{"formula": "Mg1 Tb2", "sg": "#139", "xc": "r2SCAN", "second-order elastic constant C11 [GPa]": 65.0, "second-order elastic constant C12 [GPa]": 22.1, "second-order elastic constant C13 [GPa]": 32.9, "second-order elastic constant C33 [GPa]": 39.9, "second-order elastic constant C44 [GPa]": 39.7, "second-order elastic constant C66 [GPa]": 31.3}
{"formula": "C1 Sb2 Sc2 Ti2", "sg": "#139", "xc": "r2SCAN", "second-order elastic constant C11 [GPa]": 177, "second-order elastic constant C12 [GPa]": 48.2, "second-order elastic constant C13 [GPa]": 43.3, "second-order elastic constant C33 [GPa]": 224, "second-order elastic constant C44 [GPa]": 36.9, "second-order elastic constant C66 [GPa]": 61.0}
{"formula": "Cu2 La3 Sn4", "sg": "#12", "xc": "r2SCAN", "second-order elastic constant C11 [GPa]": 110, "second-order elastic constant C12 [GPa]": 44.5, "second-order elastic constant C13 [GPa]": 34.5, "second-order elastic constant C22 [GPa]": 143, "second-order elastic constant C23 [GPa]": 47.8, "second-order elastic constant C33 [GPa]": 123}
{"formula": "Co2 Ge3 O8", "sg": "#12", "xc": "r2SCAN+U", "second-order elastic constant C44 [GPa]": 91.5, "second-order elastic constant C55 [GPa]": 50.3, "second-order elastic constant C66 [GPa]": 30.4, "second-order elastic constant C15 [GPa]": 32.4, "second-order elastic constant C25 [GPa]": -10.6, "second-order elastic constant C35 [GPa]": -48.0}
{"formula": "Y2MnZnC", "sg": "P4/mmm", "xc": "r2SCAN", "second-order elastic constant C11 [GPa]": 205, "second-order elastic constant C12 [GPa]": 23.6, "second-order elastic constant C13 [GPa]": 34.9, "second-order elastic constant C33 [GPa]": 193, "second-order elastic constant C44 [GPa]": 58.3, "second-order elastic constant C66 [GPa]": 40.9}
{"formula": "H7 O8 P3 U1", "sg": "#19", "xc": "r2SCAN", "second-order elastic constant C44 [GPa]": 13.6, "second-order elastic constant C55 [GPa]": 10.5, "second-order elastic constant C66 [GPa]": 7.7}
{"formula": "Ba1 F4 O1 V1", "sg": "#43", "xc": "r2SCAN+U and HSE06", "second-order elastic constant C11 [GPa]": 89.6, "second-order elastic constant C12 [GPa]": 31.6, "second-order elastic constant C13 [GPa]": 30.1, "second-order elastic constant C22 [GPa]": 92.6, "second-order elastic constant C23 [GPa]": 35.4, "second-order elastic constant C33 [GPa]": 103}
{"formula": "Ca2 Mo1 O6 W1", "sg": "#14", "xc": "r2SCAN+U", "second-order elastic constant C11 [GPa]": 255, "second-order elastic constant C12 [GPa]": 161, "second-order elastic constant C13 [GPa]": 102, "second-order elastic constant C22 [GPa]": 287, "second-order elastic constant C23 [GPa]": 102, "second-order elastic constant C33 [GPa]": 308}
{"formula": "Co1 Ga1 Rh2 Sc4", "sg": "#166", "xc": "r2SCAN", "second-order elastic constant C11 [GPa]": 192, "second-order elastic constant C12 [GPa]": 85.5, "second-order elastic constant C13 [GPa]": 77.9, "second-order elastic constant C33 [GPa]": 193, "second-order elastic constant C44 [GPa]": 57.8, "second-order elastic constant C14 [GPa]": -4.4}
{"formula": "C₂₂H₁₆Cd₂N₆O₈", "sg": "#2", "xc": "r2SCAN+rVV10", "second-order elastic constant C24 [GPa]": -2.8, "second-order elastic constant C25 [GPa]": 0.1, "second-order elastic constant C26 [GPa]": 0.4, "second-order elastic constant C34 [GPa]": -4.7, "second-order elastic constant C35 [GPa]": 7.3, "second-order elastic constant C36 [GPa]": -6.5}
{"formula": "Ag2 O4 Sr1", "sg": "#88", "xc": "r2SCAN", "second-order elastic constant C11 [GPa]": 141, "second-order elastic constant C12 [GPa]": 60.8, "second-order elastic constant C13 [GPa]": 79.1, "second-order elastic constant C33 [GPa]": 264, "second-order elastic constant C44 [GPa]": 43.0, "second-order elastic constant C66 [GPa]": 33.5}
{"formula": "C₁₀H₈CdClN₃O₂", "sg": "#2", "xc": "r2SCAN+rVV10", "second-order elastic constant C44 [GPa]": 2.8, "second-order elastic constant C55 [GPa]": 5.2, "second-order elastic constant C66 [GPa]": 5.5, "second-order elastic constant C14 [GPa]": -0.9, "second-order elastic constant C15 [GPa]": -2.7, "second-order elastic constant C16 [GPa]": 2.7}
{"formula": "C₁₂H₁₆N₆O₁₀", "sg": "#2", "xc": "r2SCAN+rVV10", "second-order elastic constant C44 [GPa]": 10.9, "second-order elastic constant C55 [GPa]": 10.1, "second-order elastic constant C66 [GPa]": 51.2, "second-order elastic constant C14 [GPa]": -0.4, "second-order elastic constant C15 [GPa]": -3.2, "second-order elastic constant C16 [GPa]": -45.0}
{"formula": "Zr4RuCu", "sg": "P4/mmm", "xc": "r2SCAN", "second-order elastic constant C11 [GPa]": 230, "second-order elastic constant C12 [GPa]": 74.9, "second-order elastic constant C13 [GPa]": 89.6, "second-order elastic constant C33 [GPa]": 175, "second-order elastic constant C44 [GPa]": 60.4, "second-order elastic constant C66 [GPa]": 40.9}
{"formula": "Sc2 Y1", "sg": "#12", "xc": "r2SCAN", "second-order elastic constant C11 [GPa]": 85.3, "second-order elastic constant C12 [GPa]": 26.8, "second-order elastic constant C13 [GPa]": 27.6, "second-order elastic constant C22 [GPa]": 93.0, "second-order elastic constant C23 [GPa]": 32.7, "second-order elastic constant C33 [GPa]": 91.0}
{"formula": "Al1 Ga1 N2", "sg": "#26", "xc": "r2SCAN", "second-order elastic constant C44 [GPa]": 108, "second-order elastic constant C55 [GPa]": 107, "second-order elastic constant C66 [GPa]": 123}
{"formula": "Mg4In2N", "sg": "I41/amd", "xc": "r2SCAN", "second-order elastic constant C11 [GPa]": 119, "second-order elastic constant C12 [GPa]": 42.1, "second-order elastic constant C13 [GPa]": 40.4, "second-order elastic constant C33 [GPa]": 112, "second-order elastic constant C44 [GPa]": 60.8, "second-order elastic constant C66 [GPa]": 56.3}
{"formula": "As1 La3 N1", "sg": "#12", "xc": "r2SCAN+rVV10", "second-order elastic constant C11 [GPa]": 91.5, "second-order elastic constant C12 [GPa]": 36.5, "second-order elastic constant C13 [GPa]": 35.2, "second-order elastic constant C22 [GPa]": 110, "second-order elastic constant C23 [GPa]": 32.4, "second-order elastic constant C33 [GPa]": 70.1}
{"formula": "Ge2 O6 Ti1", "sg": "#15", "xc": "r2SCAN", "second-order elastic constant C11 [GPa]": 165, "second-order elastic constant C12 [GPa]": 64.8, "second-order elastic constant C13 [GPa]": 61.8, "second-order elastic constant C22 [GPa]": 156, "second-order elastic constant C23 [GPa]": 59.1, "second-order elastic constant C33 [GPa]": 169}
{"formula": "Cd2 Mg1 Te4 Zn1", "sg": "#82", "xc": "r2SCAN+rVV10 and r2SCAN", "second-order elastic constant C16 [GPa]": -0.1}
{"formula": "Co1 Mn2 Ti3", "sg": "#123", "xc": "r2SCAN", "second-order elastic constant C11 [GPa]": 265, "second-order elastic constant C12 [GPa]": 94.4, "second-order elastic constant C13 [GPa]": 62.7, "second-order elastic constant C33 [GPa]": 253, "second-order elastic constant C44 [GPa]": 53.4, "second-order elastic constant C66 [GPa]": 66.1}
{"formula": "Mg14 Mn1 Ni1 O16", "sg": "#47", "xc": "r2SCAN+U", "second-order elastic constant C11 [GPa]": 309, "second-order elastic constant C12 [GPa]": 98.3, "second-order elastic constant C13 [GPa]": 99.7, "second-order elastic constant C22 [GPa]": 309, "second-order elastic constant C23 [GPa]": 98.6, "second-order elastic constant C33 [GPa]": 308}
{"formula": "Al1 Hf2 Ru3", "sg": "#123", "xc": "r2SCAN", "second-order elastic constant C11 [GPa]": 393, "second-order elastic constant C12 [GPa]": 115, "second-order elastic constant C13 [GPa]": 121, "second-order elastic constant C33 [GPa]": 406, "second-order elastic constant C44 [GPa]": 77.7, "second-order elastic constant C66 [GPa]": 97.7}
{"formula": "Au4 In1 Sn5", "sg": "#71", "xc": "r2SCAN", "second-order elastic constant C44 [GPa]": 14.7, "second-order elastic constant C55 [GPa]": 7.4, "second-order elastic constant C66 [GPa]": 23.5}
{"formula": "C₃₀H₃₄Co₂N₄O₈", "sg": "#2", "xc": "r2SCAN+rVV10", "second-order elastic constant C45 [GPa]": -0.4, "second-order elastic constant C46 [GPa]": 0.1, "second-order elastic constant C56 [GPa]": 4.1}
{"formula": "Ni2 Pd1 Sn4", "sg": "#166", "xc": "r2SCAN", "second-order elastic constant C11 [GPa]": 167, "second-order elastic constant C12 [GPa]": 91.5, "second-order elastic constant C13 [GPa]": 72.4, "second-order elastic constant C33 [GPa]": 190, "second-order elastic constant C44 [GPa]": 61.8, "second-order elastic constant C14 [GPa]": -6.8}
{"formula": "F4 K1 O1 Os1", "sg": "#12", "xc": "r2SCAN", "second-order elastic constant C11 [GPa]": 39.7, "second-order elastic constant C12 [GPa]": 3.2, "second-order elastic constant C13 [GPa]": 11.1, "second-order elastic constant C22 [GPa]": 358, "second-order elastic constant C23 [GPa]": 23.6, "second-order elastic constant C33 [GPa]": 55.0}
{"formula": "ZrCu5Zn7", "sg": "Imm2", "xc": "r2SCAN", "second-order elastic constant C11 [GPa]": 191, "second-order elastic constant C12 [GPa]": 87.2, "second-order elastic constant C13 [GPa]": 89.3, "second-order elastic constant C22 [GPa]": 229, "second-order elastic constant C23 [GPa]": 68.0, "second-order elastic constant C33 [GPa]": 231}
{"formula": "Ru1 V11", "sg": "#71", "xc": "r2SCAN", "second-order elastic constant C44 [GPa]": 36.0, "second-order elastic constant C55 [GPa]": 85.7, "second-order elastic constant C66 [GPa]": 36.9}
{"formula": "Ga1 Mn1 V1", "sg": "#107", "xc": "r2SCAN", "second-order elastic constant C11 [GPa]": 158, "second-order elastic constant C12 [GPa]": 83.1, "second-order elastic constant C13 [GPa]": 59.9, "second-order elastic constant C33 [GPa]": 220, "second-order elastic constant C44 [GPa]": 91.4, "second-order elastic constant C66 [GPa]": 122}
{"formula": "Bi2 Pb1 S4", "sg": "#62", "xc": "r2SCAN+rVV10", "second-order elastic constant C11 [GPa]": 38.3, "second-order elastic constant C12 [GPa]": 30.0, "second-order elastic constant C13 [GPa]": 3.1, "second-order elastic constant C22 [GPa]": 99.2, "second-order elastic constant C23 [GPa]": 44.4, "second-order elastic constant C33 [GPa]": 77.7}
{"formula": "Mo1 Nb6 Ta1", "sg": "#65", "xc": "r2SCAN", "second-order elastic constant C11 [GPa]": 273, "second-order elastic constant C12 [GPa]": 142, "second-order elastic constant C13 [GPa]": 146, "second-order elastic constant C22 [GPa]": 228, "second-order elastic constant C23 [GPa]": 195, "second-order elastic constant C33 [GPa]": 231}